GdYbAg2 (Fm-3m) / DFT (r2SCAN) / average Bader volume of Gd: 19.9 Å³ / average Bader volume of Yb: 17.8 Å³ / average Bader volume of Ag: 29.1 Å³
MgCdS2 (Pmc21) / DFT-PBEsol / cell volume per atom: 23.6 Å3/atom
FeCl₂ (ferrous chloride) (C2/m) / r2SCAN+U+rVV10 / band gap pressure coefficient: -46.8 meV/GPa / calculated derivative of the band gap with respect to ln V: 1.04 eV / calculated logarithmic volume derivative of the minimum direct bandgap: 1.03 eV / logarithmic volume derivative of the magnetic moment: 0.01 / bulk modulus B: 22.2 GPa; vs expt.: FeCl2 (R-3m): bulk modulus 35.3 GPa
Cr₄K₃O₁₆P (Cc) / DFT (r2SCAN) / ⟨q_Bader⟩(K): 0.91 e / ⟨q_Bader⟩(Cr): 2.18 e / ⟨q_Bader⟩(P): 3.92 e / ⟨q_Bader⟩(O): -0.96 e
MnRb₆S₄ (P6₃mc) / r2SCAN+rVV10 / formation energy: -1.29 eV/atom
FeTa₃Zr₂ (R3̄m) / DFT (r2SCAN) / abs(m_spin) on Fe (SOC): 1.59 μB
V5Cr4Zn (P4/mmm), (110) surface, 6.2 Å film / DFT-PBEsol / calculated bandgap: 0.00 eV
AgLa₆Te₅ (C2/m) / r2SCAN+rVV10 / density of states at the Fermi level with spin-orbit coupling: 0.58 per eV per atom